Calculated properties

NbGaPd₂ [F222] by MACE-MPA-0 (machine-learned potential) (remark: doubtful: it relaxed to a cell whose proportions differ from the given one's by over 8%) -> unit cell volume (16 atoms) 253.6 Å³, volume per atom 15.85 Å³
Rb₂Cu₂SSe [Amm2] by r2SCAN -> cell volume V 378.2 Å³, number of atoms in the cell 12, volume per atom 31.52 Å³
NaHSe [R3m] by optPBE-vdW -> volume of the conventional unit cell (hexagonal axes) 178.6 Å³, number of atoms in the cell 9
Ge2CSi7 [Cm] by PBE -> conventional cell volume 371.3 Å³, number of atoms in the cell 20, volume per atom 18.57 Å³
Ni₃Sn₂Pb [R32] by N12 -> unit-cell volume (hexagonal axes, 36 atoms) 619.1 Å³
Ba₂MoW₅Se₆ [Pm] by optPBE-vdW -> cell volume 324.5 Å³, number of formula units Z 1
MgYPd₄SnPb [C2/m] by PBEsol -> cell volume V (Z = 4) 579.9 Å³
wolframite-type NiWO₄ by PBE -> unit cell volume (12 atoms) 130.4 Å³
MgPdZn₂ [I4/mmm] by r2SCAN -> cell volume V (8 atoms) 118.1 Å³, volume per atom 14.76 Å³
Pb₆CdSTe₆ [R3m] by r2SCAN -> unit cell volume (hexagonal axes) 1368 Å³, number of formula units Z 3
ScRuZn [Imma] by r2SCAN -> unit cell volume 193.4 Å³, number of formula units Z 4
NaLaHf₂O₆ [P4/mmm] by r2SCAN -> volume of the unit cell 135.2 Å³, number of formula units Z 1, volume per atom 13.52 Å³
MAX-phase V₂GeC by vdW-DF-cx -> cell volume V 92.80 Å³, number of formula units Z 2
double perovskite Ba₂ScTaO₆ [Fm3̄m] by rSCAN -> cell volume V (Z = 4) 559.2 Å³
Zr3Bi2As [Cmcm] by HSEsol -> unit cell volume (24 atoms) 536.6 Å³
BaAgSn [P4/nmm] by PBEsol+SOC -> volume of the conventional unit cell (Z = 2) 181.3 Å³
NbPt₂Pd₆ [C2/m] by PET-OMat-S (machine-learned potential) -> cell volume V (18 atoms) 279.7 Å³
ScGaN₂ [R3̄m] by optB88-vdW -> unit-cell volume (hexagonal axes, 12 atoms) 126.7 Å³
UB12 [P-3m1] by PBE -> unit cell volume 103.5 Å³, number of atoms in the cell 13
GaAl5P3Sb3 [Pmm2] by PBEsol -> conventional cell volume (Z = 1) 292.6 Å³
cubic Laves phase SrPd2 [Fd-3m] by PBE -> unit cell volume (Z = 8) 499.3 Å³
InGa₂Al₂P₅ [Imm2] by PBEsol -> unit cell volume 424.5 Å³, number of formula units Z 2
Tl2WO4 [P-3m1] by r2SCAN -> volume of the conventional unit cell (14 atoms) 280.0 Å³
chalcopyrite ZnSnAs2 [I-42d] by PBEsol -> unit-cell volume 400.6 Å³, number of formula units Z 4